[r2SCAN+rVV10] Sn2GeTe3 (Pm): electron effective mass m* = 0.20 m0
[rVV10] BiInS3 (Cmc2_1): electron effective mass m* = 0.32 m0
[r²SCAN] Y4AlSbS9 (Aea2): electron effective mass m* = 2.60 m0
[r2SCAN+rVV10] Fe2FrS3 (Cmcm): electron effective mass m* = 18.00 m0
[r²SCAN] Ba2Be2CeP4 (C2/m): electron effective mass m* = 9.60 m0
[r2SCAN+U] BiIrNiO6 (P4_2nm): electron effective mass m* = 0.63 m0
[r²SCAN] NaAuF5 (P-1): electron effective mass m* = 14.00 m0
[LDA (VWN)] AuCl2HNa4 (P2/m): electron effective mass m* = 0.29 m0
[r²SCAN] In4LiS8Sc (R3m): electron effective mass m* = 0.19 m0
[mTASK] Br4I2InRb2Sc (P-1) (remark: doubtful): electron effective mass m* = 1.44 m0
[PBEsol] ordered KIrTe0.5Se1.5 (Cm) (remark: doubtful): electron effective mass m* = 0.29 m0
[HSE06] RbPbP (P63mc): electron effective mass m* = 0.16 m0